DFT results

At the r²SCAN level, YGeS (No. 139) shows a Fermi-level density of states of 0.31 per eV per atom. According to r2SCAN with HSE06 band edges, Al on Ti's site in brookite TiO2 (Pbca) (in the growth that favours it most) has a formation energy at the VBM for charge state -1 of 2.44 eV. According to r2SCAN with HSE06 band edges, antisite silicon on the gallium sublattice in ZnGa₂SiAs₄ (No. 121) (in the growth environment that most promotes this defect) has a ΔH_f (E_F = E_VBM + E_g/2) of 0.51 eV. At the r2SCAN+rVV10 level, hexagonal MoN (112̄0) on monoclinic Nb₂O₅ (100) shows a minimum interfacial distance of 2.01 Å and a potential step due to the interface dipole of -1.24 eV. At the r2SCAN+rVV10 level, C₃₀H₃₄O₈ (No. 5) shows an enthalpy of formation of -0.23 eV atom⁻¹. According to r²SCAN, AcCO (No. 12) has a density of states effective mass for electrons of 6.1 m₀, an effective density of states in the conduction band at room temperature of 3.8e+20 cm^-3, a splitting between the lowest and second-lowest conduction bands of 0.62 eV, a hole effective mass m_h* of 1.8 m₀, a hole density-of-states effective mass of 5.2 m₀ and an effective density of states in the valence band at room temperature of 3e+20 cm^-3. At the HSE06 level, tetragonal Pt₂Si shows a theoretical electronic band gap of 0.00 eV. According to r²SCAN, KH₄F₅ (No. 88) has an average Bader volume per K atom of 19.2 Å^3, an average Bader volume per H atom of 1.0 Å^3 and an average Bader volume per F atom of 17.9 Å^3. At the r2SCAN+U level, Ba2Cu3O4F2 (I4/mmm) shows a size of the O NMR quadrupolar coupling C_Q of 4.15 MHz, a maximum oxygen nuclear quadrupole resonance (NQR) frequency of 1.12 MHz, an EFG tensor eigenvalue V_zz for F of -0.80 ×10²¹ V/m² and an asymmetry parameter η of the F EFG tensor of 0.00. At the r²SCAN level, FeAl2 (Cmcm) shows a Re ε_r at 633 nm wavelength of 8.1 and an optical dielectric constant (imaginary part, 633 nm) of 19. At the r2SCAN+U and HSE06 level, ZnCoF5 (C2/c) shows a static dielectric constant ε_0 of 11.9. According to r²SCAN, VNi₂Pd (No. 139) has a maximum local spin magnetic moment μ_spin within a sphere of 0.80 Bohr magnetons. According to PET-OMat-S (machine-learned potential), Ca₂MgPt₄Ge₃ (No. 115) ((110) plane strained biaxially by -3%) has a total energy per atom referenced to zero strain of 4.774 meV atom⁻¹ and a mean in-plane stress (negative in compression) of -1.686 GPa. At the r2SCAN+rVV10 level, CaLa₂In₃ (No. 164) shows a bulk modulus B of 49 GPa. At the r²SCAN level, the (112̄0) surface plane of HgGa₄Sb₄Te (No. 160) (remark: on (11−20), with the saddle 0.27 eV below the gas) shows a r2SCAN E_act for surface dissociation of H₂S (gas-phase initial state) of 0.00 eV. At the r2SCAN+rVV10 level, cementite-type Cr₃C (010) on tetragonal Ba₄As₂O (101), coincidence cell 2 (remark: this method failed a lab check: work of separation) shows a separation work of 1.77 J m-2. At the r2SCAN+SOC level, BaYGe₄N₇ (No. 186) shows a spin-orbit-induced spin splitting in the valence band of 0.00 meV and a magnitude of the conduction-band spin splitting of 0.00 meV. At the DD-RSH-CAM level, O vacancy in CaSeO4 (I41/a) (remark: further charges may be stable) shows a charge-state transition level (2+/0) referenced to the VBM of 3.24 eV and a charge-state transition level (2+/0) under the CBM of 4.88 eV. According to r2SCAN+SOC, Fe₂Pd₈Cu (No. 12) has a magneto-crystalline anisotropy energy density K_MCA of 0.67 MJ/m³, a magnetic anisotropy energy (MAE) of 0.33 meV per magnetic atom, a μ₀H_a of 2.5 T, a magnetic hardness parameter of 1.38, a theoretical (BH)_max of 87 kJ/m³ and a spin magnetisation of 0.66 T. According to r²SCAN, TiAs₂O₇ (No. 15) has a stiffness matrix element C11 of 177 GPa, a stiffness matrix element C12 of 42.5 GPa, a stiffness matrix element C13 of 70.5 GPa, a stiffness matrix element C22 of 140 GPa, a stiffness matrix element C23 of 63.1 GPa and a stiffness matrix element C33 of 197 GPa. At the r2SCAN+rVV10 level, Y₂S₃ (No. 62) shows an E_compound − E_competing phases of 6 meV atom⁻¹ and an atomization energy per atom of 6.00 eV atom⁻¹. Experiment gives Y2S3 (P21/m) a cohesive energy of 5.91 eV per atom (heats of formation). At the r²SCAN level, SnS2 (Fd-3m) shows a lattice constant a of 10.43 Å, a density of 4.279 g/cm^3, a mean NN distance of 2.577 Å and an average distance d_avg from Sn to the 6 nearest atoms of 2.577 Å. Experiment gives SnS2 (P-3m1) a density of 4.5 g/cm³ (288 to 298 K). According to r2SCAN+U, CoTe₂O₅ (No. 60) has a magnitude of m_s(Co) with SOC of 2.63 Bohr magnetons. At the r2SCAN+rVV10 level, orthorhombic SrBi₂Ta₂O₉ (100) on B1 LiF (100) shows a separation work of 0.59 J m-2, a minimum interfacial distance of 1.96 Å and a potential step due to the interface dipole of 1.23 eV. According to r²SCAN, Fe₅Pt₆Ge (No. 71) has a bulk modulus B of 211 GPa. At the r2SCAN+rVV10 level, AgZn₂InSe₄ (No. 82) shows a density of 5.60 g/cm^3, an E_compound − E_competing phases of 11 meV atom⁻¹ and an atomization energy per atom of 3.15 eV atom⁻¹. At the r²SCAN level, Sc₆RuCu (No. 139) shows a magnetic moment of 0.00 μ_B/atom. According to PBEsol, WRu₃O₈ (No. 71) has a Θ_D (elastic) of 514.7 K. According to r2SCAN with hybrid band edges, amorphous Ca₀.₆Be₀.₄O in contact with GaN (remark: a learned potential made the glass) has a valence band offset ΔE_v (positive if lower in the insulator) of 1.244 eV. According to HSE06+D3(BJ), FeI4 (I-42m) (remark: doubtful: it relaxed to a cell whose proportions differ from the given one's by over 8%) has a magnetic moment of 0.80 μ_B/atom. At the HSE06+SOC level, mobile electrons in ZrMo₂O₈ (No. 15) shows a maximum power factor divided by relaxation time at room temperature of 6.4 ×10¹⁰ W/(m K² s), a maximum power factor divided by relaxation time at 600 K of 15 ×10¹⁰ W/(m K² s) and a maximum power factor divided by relaxation time at 900 K of 21 ×10¹⁰ W/(m K² s). At the r²SCAN level, Nb₂MoRu (No. 123) shows an interband part of Im ε(ω) at a photon energy of 3 eV of 23 and an interband part of Im ε(ω) at a photon energy of 5 eV of 19.